Compound	Symmetry	Case	Theory	Result
LaZnGa₂	#62	-	DFT (r2SCAN)	heat of formation -0.64 eV per atom
CaAuGa₃	#63	-	DFT (r2SCAN)	calcium 3d density of states at the Fermi energy per eV per calcium atom 0.26; gold 5d density of states at the Fermi energy per eV per gold atom 0.078; gallium 4s density of states at the Fermi energy per eV per gallium atom 0.055; gallium 4p density of states at the Fermi energy per eV per gallium atom 0.30
CsKNaSb	P-3m1	-4.5% uniaxial strain along [11-20]	hybrid DFT (HSE06)	lowest q = 0 optical phonon frequency ν_opt (minus sign if imaginary) 32.57 cm-1
LaMg₄Si₂	#136	-	DFT (r2SCAN)	mean atomic volume 21.8 Å3/atom
CaLaPd₅As₂	#123	neutral As-on-Pd antisite (12-fold site), supercell of 36 atoms	r2SCAN+D3(BJ)	DOS within ~0.4 eV of E_F 0.353 states/eV per atom
IrPtGe	#189	-	TM	heat of formation -0.20 eV per atom
Sn₆Ge₁₆IrSbO₄₈	#1	-	r2SCANh	calculated band gap in the presence of spin-orbit coupling 1.49 eV; theoretical density 5.23 g/cm^3; E_compound − E_competing phases 91 meV atom⁻¹
Pt6Zn5Ge	Immm	-	DFT (r2SCAN)	absorptive part of the interband relative permittivity at 3 eV 10; absorptive part of the interband relative permittivity at 5 eV 6.9
Te₂Se	#160	1.5 GPa	PET-MAD-S 1.6+D3(BJ) (machine-learned potential)	mean atomic volume 29.3 Å3/atom
CeOsSi	#129	-	DFT (r2SCAN)	η_Q(Si) 0.00
Hf₂Nb₇	#12	-	DFT (r2SCAN)	theoretical density 9.855 g/cm^3; average nearest-neighbor distance 2.825 angstrom; cell length a 13.78 angstrom; b-axis length 4.737 angstrom; unit-cell parameter c 5.583 angstrom; lattice parameter β (conventional cell) 111.3 deg
Li₃Co₄O₈	#166	-	r2SCAN+U	energy separation to the next valence band of the same spin 0.11 eV
ScHf₂Sb	#63	-	DFT (r2SCAN)	elastic stiffness constant C11 137 GPa; elastic stiffness constant C12 52.5 GPa; elastic stiffness constant C13 81.3 GPa; elastic stiffness constant C22 195 GPa; elastic stiffness constant C23 54.5 GPa; elastic stiffness constant C33 136 GPa
K2ZrI6	R-3	-	r2SCAN+rVV10	calculated direct band gap with SOC 1.86 eV
Zn₄SSe₂Te	#25	-	WC	calculated band gap E_g 1.09 eV
Cs₃Y₃PuSe₈	#166	-	r2SCAN+rVV10	4p orbital population per Se atom (occupied states) 4.8; centroid of the occupied Se 4p PDOS (E_VBM = 0) -1.70 eV